Calculated properties

V3CrMn in Cmcm / r2SCAN+rVV10 / unit cell volume: 240.6 Å³ / number of formula units Z: 4
GaZnN2 in P3m1, no. 156 / r2SCAN meta-GGA / unit cell volume (76 atoms): 928.7 Å³
Ge5C in P-6m2 / PET-OMAD-S (machine-learned potential) / unit cell volume (Z = 2): 227.1 Å³ / volume per atom: 18.93 Å³
Al2In2AsBi3 in Pmm2, no. 25 / HSE06 hybrid DFT / unit cell volume: 259.2 Å³ / number of formula units Z: 1 / volume per atom: 32.40 Å³
germanium(II) sulfide in R3m, no. 160 / DFT (PBEsol) / unit cell volume (hexagonal axes, 6 atoms): 115.8 Å³
PtZnLa2O6 in P21/c, no. 14 / DFT (PBEsol) / unit cell volume (Z = 2): 248.9 Å³
CoFeP in Pnma, no. 62 / r2SCAN meta-GGA / unit cell volume: 129.1 Å³ / number of atoms in the cell: 12
NiPtIr2 in I-4m2, no. 119 / r2SCAN meta-GGA / unit cell volume: 108.7 Å³ / number of formula units Z: 2
ZnMgSSe in P3m1, no. 156 / r2SCAN+rVV10 / unit cell volume: 90.04 Å³ / number of atoms in the cell: 4
MnIn3Zn2S8 in R-3m, no. 166 / SevenNet-l3i5 (machine-learned potential) / unit cell volume (hexagonal axes): 894.7 Å³ / number of formula units Z: 3
barium pyroselenite in C2/c, no. 15 / HSE06+D3 / unit cell volume (32 atoms): 534.0 Å³
NiTi3 in P4/mmm, no. 123 / MACE-MPA-0 (machine-learned potential) / unit cell volume (4 atoms): 61.15 Å³
SnPd4In in Cmmm / OFR2 / unit cell volume (12 atoms): 196.4 Å³ / volume per atom: 16.37 Å³
Li3Na3TePo2 in Imm2, no. 44 / r2SCAN meta-GGA / unit cell volume: 530.3 Å³ / number of atoms in the cell: 18 / volume per atom: 29.46 Å³
ordered VSe0.25S0.75 in Pm, no. 6 / PET-OMat-S (machine-learned potential) / unit cell volume (8 atoms): 113.4 Å³
LaCaNaF6 in P3, no. 143 / DFT-LDA / unit cell volume: 112.4 Å³ / number of atoms in the cell: 9